First-principles data

compound & space group & case & functional & result \\
\hline
Mg2TeO5 & Cmcm & element: O & harmonic phonons in HSE06 (as a correction to r2SCAN's) & upper-to-lower edge frequency ratio of the lowest phonon band gap (HSE06, 1 if no gap) 1.01; ZPE (HSE06) 75.7 meV per atom; HSE06 vibrational entropy S_vib at 298 K 132.8 J/(mol K); harmonic vibrational specific heat C_v at T = 298 K calculated with HSE06 143.2 J/(mol K); O-projected mean phonon frequency ⟨ω⟩ from HSE06 471 1/cm; HSE06 mean force constant of O 260 N/m \\
SrCaV4O8 & C2 & element: Sr & harmonic phonons in HSE06 (with PBEsol+U's Born charges) & upper-to-lower edge frequency ratio of the lowest phonon band gap (HSE06, 1 if no gap) 1; ZPE (HSE06) 67.0 meV per atom; HSE06 vibrational entropy S_vib at 298 K 238 J/(mol K); harmonic vibrational specific heat C_v at T = 298 K calculated with HSE06 269 J/(mol K); Sr phonon band center from HSE06 173 1/cm; HSE06 mean force constant of Sr 182 N/m \\